DFT results

Ga2AlTe3 [C2/m], Sb substituting for Te (SbTe)
functional: the study of a defect (r2SCAN+rVV10, along one configuration coordinate)
defect Huang-Rhys factor S: 8.1
width of the acceptor-related luminescence band at room temperature: 0.24 eV